1. Ra2MgCl6 in P21/c, at 300 K: r2SCAN+rVV10 phonon frequency below which 50% of the heat is carried 26 cm⁻¹, phonon frequency below which 90% of the heat is carried 169 cm⁻¹
2. Ca3MgSn2 in Ibam, at 600 K: r²SCAN phonon frequency below which 50% of the heat is carried 42 cm⁻¹, phonon frequency below which 90% of the heat is carried 185 cm⁻¹
3. Mn2CrTaO6 in R3, at 600 K: r2SCAN+U phonon frequency below which 50% of the heat is carried 51 cm⁻¹, phonon frequency below which 90% of the heat is carried 186 cm⁻¹
4. Zn2VO4 in C2/m, at 300 K: r2SCAN+U phonon frequency below which 50% of the heat is carried 82 cm⁻¹, phonon frequency below which 90% of the heat is carried 313 cm⁻¹
5. AgMnV2O7 in C2, at 300 K: r2SCAN+U phonon frequency below which 50% of the heat is carried 94 cm⁻¹, phonon frequency below which 90% of the heat is carried 419 cm⁻¹
6. NaEuGeO4 in Pnma, at 600 K: r²SCAN phonon frequency below which 50% of the heat is carried 50 cm⁻¹, phonon frequency below which 90% of the heat is carried 134 cm⁻¹
7. orthorhombic DyMnO3, at 300 K: r2SCAN+U phonon frequency below which 50% of the heat is carried 63 cm⁻¹, phonon frequency below which 90% of the heat is carried 346 cm⁻¹
8. SrLaCuGaO5 in Cm, at 300 K: r²SCAN phonon frequency below which 50% of the heat is carried 53 cm⁻¹, phonon frequency below which 90% of the heat is carried 286 cm⁻¹